Simulation summary

With DFT-r2SCAN, we obtain for Zn2BaGe2 (I4/mmm) a conventional cell volume (Z = 2) of 216.0 Å³ and a volume per atom of 21.60 Å³.
With MS1, we obtain for Ni2Au3Ba (P6/mmm) a conventional cell volume (6 atoms) of 111.9 Å³.
Calculations on NiCuSi2 (Cmcm) with DFT-r2SCAN yield a unit cell volume of 603.8 Å³ and a number of formula units Z of 12.
With DFT-r2SCAN, we obtain for Al7C3N3 (P63mc) a unit-cell volume of 288.3 Å³ and a number of atoms in the cell of 26.
Calculations on Ca2AlNbO6 (P21/c) with HSE06+D3 yield a unit cell volume of 214.8 Å³ and a number of atoms in the cell of 20.
With DFT-r2SCAN, we obtain for Cu5Sr (F-43m) a volume of the conventional unit cell of 366.5 Å³ and a number of formula units Z of 4.
With r2SCANh, we obtain for NbFeO4 (P-421m) a volume of the unit cell of 132.0 Å³ and a number of atoms in the cell of 12.
With r2SCAN+D3(BJ)-ATM, we obtain for C2H6IP (Pbca) a conventional cell volume of 1093 Å³ and a number of atoms in the cell of 80.